DFT results

Compound  Symmetry  Method  Result
monoclinic Sr3Pd2Sn3  C2/m  DFT-r2SCAN  unscreened intraband plasma energy 3.49 eV; minimum unscreened ħω_p over polarizations 2.44 eV; lowest plasmon frequency 11.26 eV; plasmonic figure of merit −ε′/ε″ at 633 nm 0.42; αs (opaque sample) 42 %; VLT (10 nm film) 39 %
orthorhombic ScZr3Pt2  Pmc2_1  DFT-r2SCAN  unscreened intraband plasma energy 2.65 eV; minimum unscreened ħω_p over polarizations 2.06 eV; lowest plasmon frequency 14.14 eV; αs (opaque sample) 47 %; VLT (10 nm film) 27 %; energy width ΔE of the hyperbolic window 0.00 eV
BaAu4Bi  F-43m  DFT-r2SCAN  unscreened intraband plasma energy 3.61 eV; lowest plasmon frequency 9.70 eV; interband threshold energy Eib 0.43 eV; plasmonic figure of merit −ε′/ε″ at 633 nm 0.04; αs (opaque sample) 45 %; VLT (10 nm film) 25 %
Ba8PdAu4  R-3m  DFT-r2SCAN  unscreened intraband plasma energy 1.90 eV; minimum unscreened ħω_p over polarizations 1.82 eV; lowest plasmon frequency 3.02 eV; width of the transparency window above the plasmon 0.00 eV; plasmonic figure of merit −ε′/ε″ at 633 nm 0.75; αs (opaque sample) 43 %
cubic Sc2ZnIn  Fm-3m  DFT-r2SCAN  unscreened intraband plasma energy 3.22 eV; lowest plasmon frequency 12.86 eV; αs (opaque sample) 47 %; VLT (10 nm film) 24 %; average interband contribution to Im(ε) in the 800–2500 nm range 22
U2Co3Si  P63/mmc  DFT-r2SCAN  unscreened intraband plasma energy 2.96 eV; minimum unscreened ħω_p over polarizations 2.29 eV; lowest plasmon frequency 17.78 eV; αs (opaque sample) 38 %; VLT (10 nm film) 13 %; energy width ΔE of the hyperbolic window 0.00 eV
orthorhombic Sr2ZnGa3  Fmmm  DFT-r2SCAN  unscreened intraband plasma energy 3.82 eV; minimum unscreened ħω_p over polarizations 2.42 eV; lowest plasmon frequency 2.51 eV; width of the transparency window above the plasmon 0.00 eV; plasmonic figure of merit −ε′/ε″ at 633 nm 0.94; αs (opaque sample) 46 %
tetragonal La2PdSn8  P4/mmm  DFT-r2SCAN  unscreened intraband plasma energy 4.71 eV; minimum unscreened ħω_p over polarizations 4.05 eV; lowest plasmon frequency 13.42 eV; plasmonic figure of merit −ε′/ε″ at 633 nm 0.73; αs (opaque sample) 26 %; VLT (10 nm film) 19 %
rhombohedral BaAgAl2  R-3m  DFT-r2SCAN  unscreened intraband plasma energy 4.26 eV; minimum unscreened ħω_p over polarizations 2.84 eV; lowest plasmon frequency 10.15 eV; αs (opaque sample) 50 %; VLT (10 nm film) 40 %; energy width ΔE of the hyperbolic window 0.00 eV
rhombohedral BaNi2Ir  R3m  DFT-r2SCAN  unscreened intraband plasma energy 2.48 eV; minimum unscreened ħω_p over polarizations 1.07 eV; lowest plasmon frequency 8.83 eV; plasmonic figure of merit −ε′/ε″ at 633 nm 0.24; αs (opaque sample) 42 %
Ba3Ag2In4  C2/m  DFT-r2SCAN  unscreened intraband plasma energy 2.41 eV; minimum unscreened ħω_p over polarizations 1.93 eV; lowest plasmon frequency 9.43 eV; plasmonic figure of merit −ε′/ε″ at 633 nm 0.31; αs (opaque sample) 43 %; VLT (10 nm film) 34 %
orthorhombic HfZr2Ir2In3  Amm2  DFT-r2SCAN  unscreened intraband plasma energy 3.36 eV; minimum unscreened ħω_p over polarizations 2.16 eV; lowest plasmon frequency 14.75 eV; αs (opaque sample) 41 %; VLT (10 nm film) 18 %; energy width ΔE of the hyperbolic window 0.06 eV
tetragonal Ba2Au3InBi4  P-4m2  r2SCAN+rVV10  unscreened intraband plasma energy 4.19 eV; minimum unscreened ħω_p over polarizations 1.16 eV; lowest plasmon frequency 10.65 eV; αs (opaque sample) 44 %; VLT (10 nm film) 27 %; energy width ΔE of the hyperbolic window 0.43 eV
La2MgAu3Al4  P-4m2  DFT-r2SCAN  unscreened intraband plasma energy 4.60 eV; minimum unscreened ħω_p over polarizations 3.67 eV; lowest plasmon frequency 12.88 eV; αs (opaque sample) 42 %; VLT (10 nm film) 27 %; energy width ΔE of the hyperbolic window 0.00 eV
Mg6Ir5Zn  Cmmm  DFT-r2SCAN  unscreened intraband plasma energy 5.08 eV; minimum unscreened ħω_p over polarizations 4.39 eV; lowest plasmon frequency 16.06 eV; plasmonic figure of merit −ε′/ε″ at 633 nm 0.61; αs (opaque sample) 31 %; VLT (10 nm film) 27 %
TiVMn2  P4/mmm  DFT-r2SCAN  unscreened intraband plasma energy 4.81 eV; minimum unscreened ħω_p over polarizations 4.70 eV; lowest plasmon frequency 9.94 eV; αs (opaque sample) 42 %; VLT (10 nm film) 25 %; energy width ΔE of the hyperbolic window 0.00 eV
hexagonal Zr2Nb3Ru  P6_3/mmc  DFT-r2SCAN  unscreened intraband plasma energy 3.25 eV; minimum unscreened ħω_p over polarizations 2.95 eV; lowest plasmon frequency 18.33 eV; plasmonic figure of merit −ε′/ε″ at 633 nm 0.30; αs (opaque sample) 36 %; VLT (10 nm film) 18 %
BaAu2Zn2In  P-3m1  DFT-r2SCAN  unscreened intraband plasma energy 5.53 eV; minimum unscreened ħω_p over polarizations 1.36 eV; lowest plasmon frequency 8.94 eV; plasmonic figure of merit −ε′/ε″ at 633 nm 0.12; αs (opaque sample) 33 %; VLT (10 nm film) 22 %
tetragonal CaGaSn2  P4/mmm  DFT-r2SCAN  unscreened intraband plasma energy 6.80 eV; minimum unscreened ħω_p over polarizations 6.17 eV; lowest plasmon frequency 13.16 eV; plasmonic figure of merit −ε′/ε″ at 633 nm 1.0; αs (opaque sample) 21 %; VLT (10 nm film) 15 %
tetragonal ScRu4Ge3  I4/mmm  DFT-r2SCAN  unscreened intraband plasma energy 4.60 eV; minimum unscreened ħω_p over polarizations 4.09 eV; lowest plasmon frequency 20.73 eV; αs (opaque sample) 52 %; VLT (10 nm film) 23 %; energy width ΔE of the hyperbolic window 0.00 eV
cubic Ti2CoRh  Fm-3m  DFT-r2SCAN  unscreened intraband plasma energy 4.16 eV; lowest plasmon frequency 12.61 eV; αs (opaque sample) 46 %; VLT (10 nm film) 20 %; average interband contribution to Im(ε) in the 800–2500 nm range 32
tetragonal Sr2PdO4  I4/mmm  DFT-r2SCAN  unscreened intraband plasma energy 2.22 eV; minimum unscreened ħω_p over polarizations 0.23 eV; lowest plasmon frequency 11.32 eV; αs (opaque sample) 73 %; VLT (10 nm film) 77 %; energy width ΔE of the hyperbolic window 0.35 eV
monoclinic Sr2AuIn  P2_1/m  DFT-r2SCAN  unscreened intraband plasma energy 3.27 eV; minimum unscreened ħω_p over polarizations 2.01 eV; lowest plasmon frequency 3.98 eV; width of the transparency window above the plasmon 0.00 eV; plasmonic figure of merit −ε′/ε″ at 633 nm 1.0; αs (opaque sample) 37 %
orthorhombic Sc2GeSe  Pmmn  DFT-r2SCAN  unscreened intraband plasma energy 2.16 eV; minimum unscreened ħω_p over polarizations 1.93 eV; lowest plasmon frequency 17.52 eV; αs (opaque sample) 56 %; VLT (10 nm film) 33 %; energy width ΔE of the hyperbolic window 0.00 eV
orthorhombic Ti3Ta2Mn3  Immm  DFT-r2SCAN  unscreened intraband plasma energy 4.65 eV; minimum unscreened ħω_p over polarizations 3.31 eV; lowest plasmon frequency 18.78 eV; plasmonic figure of merit −ε′/ε″ at 633 nm 0.00; αs (opaque sample) 40 %; VLT (10 nm film) 25 %
tetragonal VRuAg2  P4/nmm  DFT-r2SCAN  unscreened intraband plasma energy 5.21 eV; minimum unscreened ħω_p over polarizations 3.21 eV; lowest plasmon frequency 10.10 eV; plasmonic figure of merit −ε′/ε″ at 633 nm 0.25; αs (opaque sample) 32 %; VLT (10 nm film) 17 %
orthorhombic WAs2  Cmc2_1  DFT-r2SCAN  unscreened intraband plasma energy 2.11 eV; minimum unscreened ħω_p over polarizations 1.73 eV; lowest plasmon frequency 21.88 eV; interband threshold energy Eib 0.31 eV; αs (opaque sample) 51 %; VLT (10 nm film) 25 %
tetragonal YCu2Au4  I4/mmm  DFT-r2SCAN  unscreened intraband plasma energy 4.97 eV; minimum unscreened ħω_p over polarizations 4.79 eV; plasmonic figure of merit −ε′/ε″ at 633 nm 0.68; αs (opaque sample) 32 %; VLT (10 nm film) 30 %; energy width ΔE of the hyperbolic window 0.00 eV
cubic ordered Sr0.5Ca0.5Ir2  F-43m  DFT-r2SCAN  unscreened intraband plasma energy 3.73 eV; lowest plasmon frequency 7.09 eV; plasmonic figure of merit −ε′/ε″ at 633 nm 0.41; αs (opaque sample) 32 %; VLT (10 nm film) 14 %; average interband contribution to Im(ε) in the 800–2500 nm range 48
Sc5Pd2  Cccm  DFT-r2SCAN  unscreened intraband plasma energy 2.20 eV; minimum unscreened ħω_p over polarizations 1.89 eV; lowest plasmon frequency 11.88 eV; plasmonic figure of merit −ε′/ε″ at 633 nm 0.18; αs (opaque sample) 46 %; VLT (10 nm film) 31 %
monoclinic HfIr2  C2/m  DFT-r2SCAN  unscreened intraband plasma energy 4.54 eV; minimum unscreened ħω_p over polarizations 3.88 eV; lowest plasmon frequency 14.78 eV; αs (opaque sample) 43 %; VLT (10 nm film) 19 %; energy width ΔE of the hyperbolic window 0.00 eV
cubic La4IrZn  F-43m  DFT-r2SCAN  unscreened intraband plasma energy 1.42 eV; lowest plasmon frequency 10.70 eV; plasmonic figure of merit −ε′/ε″ at 633 nm 0.63; αs (opaque sample) 34 %; VLT (10 nm film) 26 %; average interband contribution to Im(ε) in the 800–2500 nm range 61